{"formula": "Ta3Cr8Al", "sg": "P3m1, trigonal", "xc": "r2SCAN", "compression modulus [GPa]": 244}
{"formula": "molybdenum dioxide (MoO2)", "sg": "Pa-3, cubic", "case": "strained +3.6% in shear between [001] and [110]", "xc": "r2SCAN", "average distance from each atom to its closest neighbor [Å]": 2.030, "distance from molybdenum to the closest atom in its first coordination shell [Å]": 2.020, "largest Mo–ligand distance in the first coordination shell [Å]": 2.075}
{"formula": "Lu2ZnSi2", "sg": "Immm", "xc": "HSE06", "compression modulus [GPa]": 92}
{"formula": "AgAlO2", "sg": "Pna21", "case": "at 300 K", "xc": "r2SCAN", "lattice thermal conductivity along the a axis [W m⁻¹ K⁻¹]": 1.6, "b-direction phonon thermal conductivity kph [W m⁻¹ K⁻¹]": 1.8, "LTC along the c-axis [W m⁻¹ K⁻¹]": 1.7}
{"formula": "face-centered cubic Pt(111) on top of rhombohedral perovskite PrAlO3(0001)", "xc": "r²SCAN+rVV10 with HSE06 band edges", "remark": "this method failed a lab check: a barrier's change between two metals on one substrate; 4f levels left out", "Schottky barrier Φn [eV]": 2.36, "Schottky barrier Φp [eV]": 3.09}
{"formula": "SrPbAlNbO6", "sg": "F-43m", "xc": "mBJ", "remark": "doubtful", "harmonic average of the effective mass of holes over crystal directions [m0]": 1.052}
{"formula": "(001)-oriented TlBi2Te surface", "sg": "P4/mmm, tetragonal", "xc": "r²SCAN+rVV10", "remark": "perhaps lowered by a distortion", "γ_surf [J m-2]": 0.39}
{"formula": "PbTi2SnO6", "sg": "Amm2, orthorhombic", "xc": "r2SCAN", "E_f [eV/atom]": -2.51}